First-principles data

DFT-r2SCAN run on Y3SbO7 in P-1 finished: elastic constant (C11) = 296 GPa, elastic constant (C12) = 109 GPa, elastic constant (C13) = 114 GPa, elastic constant (C22) = 251 GPa, elastic constant (C23) = 97.4 GPa, elastic constant (C33) = 287 GPa
DFT-r2SCAN run on Ba4PtF (barium platinum fluoride) in Cmcm finished: elastic constant (C44) = 13.5 GPa, elastic constant (C55) = 8.0 GPa, elastic constant (C66) = 5.0 GPa
DFT-r2SCAN run on Ca-Pd-Cu compound Ca2PdCu in P21/m finished: elastic constant (C11) = 71.7 GPa, elastic constant (C12) = 38.2 GPa, elastic constant (C13) = 28.0 GPa, elastic constant (C22) = 75.7 GPa, elastic constant (C23) = 36.6 GPa, elastic constant (C33) = 67.4 GPa
DFT-r2SCAN run on CaMnRuP2 (calcium manganese ruthenium phosphide) in I-4m2 finished: elastic constant (C11) = 229 GPa, elastic constant (C12) = 67.8 GPa, elastic constant (C13) = 57.4 GPa, elastic constant (C33) = 144 GPa, elastic constant (C44) = 82.5 GPa, elastic constant (C66) = 87.1 GPa
DFT-r2SCAN run on Sc-Zr compound Sc7Zr2 in Cmcm finished: elastic constant (C11) = 113 GPa, elastic constant (C12) = 41.8 GPa, elastic constant (C13) = 40.7 GPa, elastic constant (C22) = 118 GPa, elastic constant (C23) = 38.8 GPa, elastic constant (C33) = 105 GPa
r²SCAN+rVV10 run on ordered In2Se2.5S0.5 in C2/m finished: elastic constant (C44) = 23.5 GPa, elastic constant (C55) = 21.3 GPa, elastic constant (C66) = 24.1 GPa, elastic constant (C15) = -3.3 GPa, elastic constant (C25) = 0.6 GPa, elastic constant (C35) = -3.5 GPa
DFT-r2SCAN run on Ta-Nb-Ni compound TaNbNi in Fmmm finished: elastic constant (C44) = 67.8 GPa, elastic constant (C55) = 89.4 GPa, elastic constant (C66) = 82.6 GPa
r²SCAN+U run on Al2CrO5 in C2/c finished: elastic constant (C44) = 140 GPa, elastic constant (C55) = 137 GPa, elastic constant (C66) = 128 GPa, elastic constant (C15) = 37.6 GPa, elastic constant (C25) = 7.3 GPa, elastic constant (C35) = 1.6 GPa
r²SCAN+U run on TiVP2O8 in P1 finished: elastic constant (C11) = 218 GPa, elastic constant (C12) = 90.7 GPa, elastic constant (C13) = 99.3 GPa, elastic constant (C22) = 236 GPa, elastic constant (C23) = 108 GPa, elastic constant (C33) = 236 GPa
DFT-r2SCAN run on Al3Ag2NiZrSc2 in Amm2 finished: elastic constant (C11) = 144 GPa, elastic constant (C12) = 90.7 GPa, elastic constant (C13) = 92.1 GPa, elastic constant (C22) = 164 GPa, elastic constant (C23) = 72.0 GPa, elastic constant (C33) = 163 GPa
DFT-r2SCAN run on ordered PtGa0.75Al0.25 in R3 finished: elastic constant (C15) = -0.6 GPa
DFT-r2SCAN run on fcc Pr finished: elastic constant (C11) = 42.5 GPa, elastic constant (C12) = 26.5 GPa, elastic constant (C44) = 22.2 GPa
DFT-r2SCAN run on Sc-Hf-Co-Cu compound ScHfCoCu in F-43m finished: elastic constant (C11) = 181 GPa, elastic constant (C12) = 91.5 GPa, elastic constant (C44) = 66.9 GPa
DFT-r2SCAN run on Er2S3 (erbium sulfide) in P21/m finished: elastic constant (C44) = 35.8 GPa, elastic constant (C55) = 40.8 GPa, elastic constant (C66) = 20.2 GPa, elastic constant (C15) = -0.1 GPa, elastic constant (C25) = -1.0 GPa, elastic constant (C35) = -7.7 GPa
DFT-r2SCAN run on Hf4C2AsSe in P-6m2 finished: elastic constant (C11) = 307 GPa, elastic constant (C12) = 90.1 GPa, elastic constant (C13) = 113 GPa, elastic constant (C33) = 334 GPa, elastic constant (C44) = 145 GPa
DFT-r2SCAN run on Sr2ZrTiO6 (strontium zirconium titanium oxide) in Fm-3m finished: elastic constant (C11) = 345 GPa, elastic constant (C12) = 93.7 GPa, elastic constant (C44) = 92.6 GPa
DFT-r2SCAN run on PdAgZn14 in P4/mmm finished: elastic constant (C11) = 139 GPa, elastic constant (C12) = 79.3 GPa, elastic constant (C13) = 84.1 GPa, elastic constant (C33) = 139 GPa, elastic constant (C44) = 18.1 GPa, elastic constant (C66) = 28.6 GPa
DFT-r2SCAN run on YCu3Se3 (yttrium copper selenide) in R-3 finished: elastic constant (C15) = -5.3 GPa
r²SCAN+rVV10 run on FeIn2Te4 in I-4 finished: elastic constant (C11) = 42.1 GPa, elastic constant (C12) = 23.7 GPa, elastic constant (C13) = 23.7 GPa, elastic constant (C33) = 40.3 GPa, elastic constant (C44) = 21.1 GPa, elastic constant (C66) = 24.1 GPa
DFT-r2SCAN run on Sr2HfSnO6 (strontium hafnium tin oxide) in P21/c finished: elastic constant (C11) = 281 GPa, elastic constant (C12) = 114 GPa, elastic constant (C13) = 111 GPa, elastic constant (C22) = 282 GPa, elastic constant (C23) = 95.3 GPa, elastic constant (C33) = 294 GPa
DFT-r2SCAN run on Ca3SbBO3 in P63/mmc finished: elastic constant (C11) = 152 GPa, elastic constant (C12) = 43.3 GPa, elastic constant (C13) = 29.1 GPa, elastic constant (C33) = 106 GPa, elastic constant (C44) = 37.6 GPa
DFT-r2SCAN run on ZnMnScS4 (zinc manganese scandium sulfide) in Imma (remark: elastically unstable) finished: elastic constant (C44) = 42.0 GPa, elastic constant (C55) = 40.9 GPa, elastic constant (C66) = -1.5 GPa
DFT-r2SCAN run on WFe2Pt3 in P4/mmm finished: elastic constant (C11) = 492 GPa, elastic constant (C12) = 78.4 GPa, elastic constant (C13) = 166 GPa, elastic constant (C33) = 370 GPa, elastic constant (C44) = 128 GPa, elastic constant (C66) = 70.9 GPa
r²SCAN+rVV10 run on Ga-Sn-Bi compound GaSn2Bi in P4/mmm finished: elastic constant (C11) = 56.1 GPa, elastic constant (C12) = 48.4 GPa, elastic constant (C13) = 51.0 GPa, elastic constant (C33) = 58.4 GPa, elastic constant (C44) = 13.5 GPa, elastic constant (C66) = 20.2 GPa
DFT-r2SCAN run on Ba2Sb2O5 in P21/c finished: elastic constant (C44) = 32.9 GPa, elastic constant (C55) = 23.1 GPa, elastic constant (C66) = 19.7 GPa, elastic constant (C15) = -9.4 GPa, elastic constant (C25) = -11.9 GPa, elastic constant (C35) = -17.2 GPa
r²SCAN+U run on Ca2MnWO6 (calcium manganese tungsten oxide) in R3 finished: elastic constant (C15) = -4.6 GPa
DFT-r2SCAN run on Ba-Ca-Au compound Ba3Ca2Au2 in C2/m finished: elastic constant (C46) = -0.9 GPa
r²SCAN+rVV10 run on NbP2S6 in P1 finished: elastic constant (C44) = 8.8 GPa, elastic constant (C55) = 8.5 GPa, elastic constant (C66) = 25.1 GPa, elastic constant (C14) = 0.0 GPa, elastic constant (C15) = 2.9 GPa, elastic constant (C16) = 0.1 GPa
r²SCAN+rVV10 and r²SCAN run on cinnabar-type HgSe finished: elastic constant (C11) = 41.9 GPa, elastic constant (C12) = 10.7 GPa, elastic constant (C13) = 19.3 GPa, elastic constant (C33) = 51.6 GPa, elastic constant (C44) = 19.6 GPa, elastic constant (C14) = 10.3 GPa
DFT-r2SCAN run on LiZnGe in P-6m2 finished: elastic constant (C11) = 136 GPa, elastic constant (C12) = 55.8 GPa, elastic constant (C13) = 12.2 GPa, elastic constant (C33) = 112 GPa, elastic constant (C44) = 29.8 GPa
DFT-r2SCAN run on Y2PtGe (yttrium platinum germanide) in P21/m finished: elastic constant (C44) = 64.1 GPa, elastic constant (C55) = 42.6 GPa, elastic constant (C66) = 65.4 GPa, elastic constant (C15) = 12.3 GPa, elastic constant (C25) = -4.4 GPa, elastic constant (C35) = -8.1 GPa
r²SCAN+rVV10 run on C9H3F5O2 in P-1 finished: elastic constant (C11) = 18.7 GPa, elastic constant (C12) = 6.9 GPa, elastic constant (C13) = 13.8 GPa, elastic constant (C22) = 45.3 GPa, elastic constant (C23) = 7.8 GPa, elastic constant (C33) = 16.7 GPa